First-principles data

Compound	Symmetry	Method	Result
Pb4SeS3	Pm-3m	GGA-PBEsol	volume of the conventional unit cell 211.8 Å³; number of formula units Z 1
Sr2Bi2O2Te3	C2/m	r2SCAN meta-GGA	cell volume V 515.3 Å³; number of formula units Z 2
Cs2PtBr2F4	I4/mmm	r2SCAN+rVV10	unit cell volume 417.8 Å³; number of formula units Z 2; volume per atom 23.21 Å³
Y10CdAg	Cmmm	PET-MAD-S 1.6 (machine-learned potential)	cell volume (Z = 2) 733.5 Å³
MoTi3NiSi7	Pmm2	PET-OMat-S (machine-learned potential)	unit cell volume 183.7 Å³; number of formula units Z 1
Y3Zr3CoSn2	P-62m	r2SCAN meta-GGA	unit cell volume 222.1 Å³; number of formula units Z 1
SrPbTi2O6	I-42m	r2SCAN meta-GGA	cell volume (Z = 2) 242.1 Å³
Sr3In2O4Te2	R-3m	rVV10	unit cell volume (hexagonal axes, 33 atoms) 689.2 Å³
CrTaC2	P-6	r2SCAN+rVV10	unit cell volume (Z = 3) 126.2 Å³
Sr3HfTi2O9	P4/mmm	PBE+U	unit-cell volume 196.0 Å³; number of atoms in the cell 15
Cu2Al3	P-3m1	r2SCAN+D4	conventional cell volume (Z = 1) 71.85 Å³
Nb5Cd	Cmmm	HSE06 hybrid DFT	volume of the unit cell 218.9 Å³; number of formula units Z 2
Mg2SiO4	Cmc21	MS1	unit cell volume 245.0 Å³; number of formula units Z 4
BaInAgSSe2	Cmcm	r2SCAN meta-GGA	cell volume 609.3 Å³; number of formula units Z 4
C4H5BrN2O	P-1	DFT-LDA	conventional cell volume (Z = 2) 259.7 Å³; volume per atom 9.989 Å³
CsRh2P2	I4/mmm	r2SCAN meta-GGA	conventional cell volume 223.3 Å³; number of formula units Z 2